{"formula": "Mn2FeAs (110)", "sg": "F-43m", "case": "film 4.0 angstroms in thickness", "xc": "HSE", "computed band gap [eV]": 0.0}
{"formula": "Ag2MnAlSe4", "sg": "I-4", "xc": "r2SCAN+rVV10", "quadrupole coupling size (Al) [MHz]": 0.318, "highest NQR line (Al) [MHz]": 0.095, "field gradient Vzz (Se) [×10²¹ V/m²]": 5.09, "field gradient's asymmetry (Se)": 0.27}
{"formula": "NaLiNi(PO4)F", "sg": "P21/c", "xc": "r2SCAN+U", "elastic constant (C46) [GPa]": 2.7}
{"formula": "AgPdTe4", "sg": "P2/m", "xc": "r2SCAN+rVV10", "elastic constant (C11) [GPa]": 92.8, "elastic constant (C12) [GPa]": 61.1, "elastic constant (C13) [GPa]": 38.5, "elastic constant (C22) [GPa]": 103, "elastic constant (C23) [GPa]": 42.2, "elastic constant (C33) [GPa]": 71.1}
{"formula": "Zr4InC3 (10-10)", "sg": "P63/mmc", "xc": "r²SCAN", "surface energy [J/m2]": 1.9}
{"formula": "RhPd6Au", "sg": "P4/mmm", "xc": "r2SCAN+SOC", "orbital moments (spins along c, Au) [μB]": 0.029, "orbital moments (spins along a, Au) [μB]": 0.024}
{"formula": "Hg4PbSe4Te", "sg": "Imm2", "xc": "GGA-PBEsol", "formation energy [eV/atom]": -0.2}
{"formula": "MgMn2(BO3)2", "sg": "R-3", "xc": "r2SCAN+U", "rms displacement at 298 K (Mg, c) [Å]": 0.073, "rms displacement at 298 K (Mg, perpendicular to c) [Å]": 0.076, "rms displacement at 298 K (Mn, c) [Å]": 0.094, "rms displacement at 298 K (Mn, perpendicular to c) [Å]": 0.080, "rms displacement at 298 K (B, c) [Å]": 0.082, "rms displacement at 298 K (B, perpendicular to c) [Å]": 0.069}
{"formula": "28.9Al2O3·27.3Ta2O5·43.8HfO2 glass", "xc": "r2SCAN+rVV10", "remark": "a learned potential made the glass", "harmonic heat capacity (100 K) [J/(g K)]": 0.134, "harmonic heat capacity (150 K) [J/(g K)]": 0.204, "harmonic heat capacity (200 K) [J/(g K)]": 0.262, "harmonic heat capacity (250 K) [J/(g K)]": 0.307, "harmonic heat capacity (300 K) [J/(g K)]": 0.342, "harmonic heat capacity (400 K) [J/(g K)]": 0.389}
{"formula": "Tl2WO4", "sg": "P-3m1", "xc": "HSE", "computed least direct gap [eV]": 4.24}
{"formula": "AlGaAs2O8", "sg": "I-4m2", "xc": "GGA-PBEsol", "hole mass (harmonic mean over directions) [m_e]": 1.812, "highest zone-centre vibration of the computed cell [cm⁻¹]": 900.6}
{"formula": "Sr4SbPO", "sg": "I4mm", "xc": "r2SCAN+rVV10", "rms displacement along one axis at 0 K (Sr) [Å]": 0.047, "rms displacement along one axis at 0 K (Sb) [Å]": 0.040, "rms displacement along one axis at 0 K (P) [Å]": 0.058, "rms displacement along one axis at 0 K (O) [Å]": 0.060}
{"formula": "AgAt", "sg": "F-43m", "xc": "r2SCAN+rVV10 shifted to the HSE06 gap", "direct absorption at 589 nm [per μm]": 6.2, "efficiency of an ideal solar cell 0.5 μm thick by direct absorption [%]": 31.8}
{"formula": "ramsdellite-type TiO2", "xc": "rigid-ion Morse (force field)", "lowest optical phonon at the zone centre (negative if imaginary) [cm⁻¹]": 62.98}
{"formula": "Pb4SnSe2Te3", "sg": "Fmm2", "xc": "r²SCAN", "lattice constant c [Å]": 31.98}
{"formula": "ZnGa8Al2", "sg": "P4/mmm", "xc": "r²SCAN", "width of hyperbolic range [eV]": 0.00, "mean interband ε2 from 800 to 2500 nm": 123}